Calculated properties

Task: estimate the r²SCAN+rVV10 result for Ba3SrPt [C2/m].
Answer: modulus of hydrostatic compression 12.0 GPa